vdW-DF gives ScTa₅ in Cmmm, #65 a unit cell volume of 232.2 Å³ and a number of atoms in the cell of 12. PBE+D3 gives CuBr in P4₂/m, #84 a unit cell volume (8 atoms) of 179.4 Å³ and a volume per atom of 22.43 Å³. PBE gives chalcopyrite CuAlS₂ a unit cell volume (Z = 4) of 302.0 Å³ and a volume per atom of 18.87 Å³. PBE+D3(BJ) predicts that ordered Sn₀.₅Ge₀.₅Se₀.₅S₁.₅ in Pm, #6 has a unit cell volume (6 atoms) of 130.4 Å³ and a volume per atom of 21.74 Å³.